Computed values

## Cs2MnSnTe4 in No. 70, (010) slab, 2 Te termination above Cs2MnSn
r²SCAN+rVV10 results
surface energy: 0.27 J/m2